DFT results

According to HSE06, a La–Hf defect pair (La_Al–Hf_Al) in α-Al₂O₃ (remark: some electrons of Hf_Al–La_Al(-2) may be the host's own; the host may rearrange around Hf_Al–La_Al(-2); some electrons of Hf_Al(-2) may be the host's own) has a pairing energy ((Hf_Al-La_Al)²⁻ formed from Hf_Al²⁻ + La_Al⁰, energy cost of separating the pair) of 0.78 eV.
According to r²SCAN, triclinic Pm₆CrSi₂S₁₄ (P1) has an average volume per atom of 22.0 Å³/atom.
At the r²SCAN level, tetragonal Zn₃BeSe₄ (I4̄2m) (T/K = 600) shows an a-axis lattice thermal conductivity of a single 100 nm grain of 3.9 W m⁻¹ K⁻¹, a κL along b in a single 100 nm grain of 3.9 W m⁻¹ K⁻¹ and a κL ∥ c (within one 100 nm grain) of 3.5 W m⁻¹ K⁻¹.
According to r²SCAN, a H interstitial defect in orthorhombic Mo₄N₃ (Imm2) has a total magnetic moment of the cell with one extra H atom relative to the pristine cell of 0.00 μB.
According to r²SCAN, Sr2Ag3InGe4 (P-4m2) has a mean imaginary part of the interband dielectric function from 800 to 2500 nm of 22.
Experiment gives LaP (Fm-3m) a cohesive energy of 1050 kJ/mol, or 5.441 eV per atom (heats of formation). At the r2SCAN+rVV10 level, B1 LaP shows an atomisation energy per atom of 5.71 eV/atom.
According to r²SCAN, tetragonal VPd₁₂Ga₃ (P4/mmm) has a vanadium 3d density of states at the Fermi energy per eV per vanadium atom of 1.67, a palladium 4d density of states at the Fermi energy per eV per palladium atom of 0.69, a gallium 4s density of states at the Fermi energy per eV per gallium atom of 0.15 and a gallium 4p density of states at the Fermi energy per eV per gallium atom of 0.15.
According to r2SCAN shifted to the HSE06 gap, Sc3O3Se (R-3) has a long-wavelength limit of the optical refractive index n∞ of 2.92, an electronic contribution to the dielectric constant of 8.53, an index of refraction at 589 nm of 1.88, a long-wavelength refractive-index anisotropy of 0.084, an optical birefringence at 589 nm of 0.332 and a photon energy at which the direct absorption coefficient reaches 1 μm⁻¹ of 1.38 eV.
According to PBEsol, Rh2CuTi3 (Cmmm) (on the lattice of Rh2CuAl3) has a DOS within ~0.2 eV of EF of 0.802 states/eV per atom.
According to HSE06, monoclinic Ba₂UBe₂As₄ (C2/m) has a calculated bandgap Eg for a single spin orientation of 0.85 eV.
At the r2SCAN+rVV10 level, tetragonal ordered Rb₂Se₀.₈S₀.₂ (I4/m) shows an elastic tensor component C11 of 26.5 GPa, an elastic tensor component C12 of 12.2 GPa, an elastic tensor component C13 of 11.6 GPa, an elastic tensor component C33 of 27.2 GPa, an elastic tensor component C44 of 6.0 GPa and an elastic tensor component C66 of 6.7 GPa.
According to r2SCAN+rVV10 shifted to the HSE06 gap, monoclinic La₃CuSe₆ (P2₁/m) has a long-wavelength limit of the optical refractive index n∞ of 3.02, an electronic contribution to the dielectric constant of 9.09, an index of refraction at 589 nm of 4.55, a long-wavelength refractive-index anisotropy of 0.909, an optical birefringence at 589 nm of 3.858 and a photon energy at which the direct absorption coefficient reaches 1 μm⁻¹ of 1.88 eV.
At the r²SCAN level, rhombohedral Ca₂BiInO₆ (R3̄) shows an average net Bader charge per Ca atom of 1.61 e, an average net Bader charge per Bi atom of 2.61 e, an average net Bader charge per In atom of 1.99 e and an average net Bader charge per O atom of -1.30 e.
According to r²SCAN, tetragonal SrMg₈Zn₄ (I4/mmm) has an elastic tensor component C11 of 101 GPa, an elastic tensor component C12 of 14.9 GPa, an elastic tensor component C13 of 23.6 GPa, an elastic tensor component C33 of 88.2 GPa, an elastic tensor component C44 of 26.4 GPa and an elastic tensor component C66 of 32.9 GPa.
At the r2SCAN with HSE06 band edges level, Mo incorporated on the vanadium sublattice in columbite-type MgV₂O₆ (remark: further charges may be stable) shows an unpaired-spin count for q = +1 of 0.00 and an unpaired-spin count for q = 0 of 1.
According to r²SCAN, BaAu3P (Cmcm) has a calculated E_gap with SO coupling of 0.00 eV.